[LAK] FrCdICl2 (space group P4/mmm) (remark: doubtful: the cell and its end members may not have kept one structure): enthalpy of mixing ΔH_mix from the Pm3̄m end members FrCdCl₃ and FrCdI₃ = 43.85 meV/atom